According to r²SCANh, Ba4MgSn11O16 (space group Pm, No. 6) has a magnetic moment per formula unit of 0.00 μB.
According to r²SCAN, LiOsF6 (space group R-3) (remark: other calculations of this phase find no net moment) has a magnetic moment of 3.00 μB/formula unit.
According to HSE06, PbO2 (space group Fm-3m, No. 225) has a net moment per formula unit of 0.00 μB.
At the r²SCAN+SOC level, ScCo2Sn (space group Fm-3m, No. 225) (remark: other calculations of this phase find no net moment) shows a total spin moment of 1.15 μB per formula unit.
At the SCAN level, RhPd2Au3Be4 (space group Amm2, No. 38) shows a total magnetic moment of 0.00 μB per formula unit.
At the r²SCAN level, LiYB4 (space group Cmmm, No. 65) shows a total spin moment of 0.00 μB/formula unit.
At the r²SCAN level, Li2CdF4 (space group P2_1/c, No. 14) shows a magnetic moment per formula unit of 0.00 μB.
According to r²SCAN, La4IrCu2Si3HCl (space group R3m) has a magnetic moment per formula unit of 0.00 μB.
At the HSEsol level, Mg2HgSe3 (space group Cc) shows a net magnetic moment per formula unit of 0.00 μB.
According to r²SCAN, RbNaCu2O4 (space group Pnma, No. 62) has a total magnetic moment of 0.00 μB/formula unit.
According to r²SCAN+U, Zn2MnO3 (space group Cm) has a total magnetic moment per formula unit of 0.00 μB.
According to r²SCAN, ScCo5 (space group P6/mmm, No. 191) has a total spin moment of 7.59 μB per formula unit.
At the HSE06+D3 level, KInS2 (space group C2/c) shows a magnetic moment of 0.00 μB per formula unit.
At the r²SCAN level, YSiBr5 (space group P2_1/m, No. 11) shows a magnetic moment per formula unit of 0.00 μB.
At the r²SCAN level, Co2TiSi (space group Fm-3m, No. 225) shows a magnetic moment per formula unit of 2.0 μB.
At the HSE06 level, NaBF4 (space group I-42m, No. 121) shows a magnetic moment of 0.00 μB per formula unit.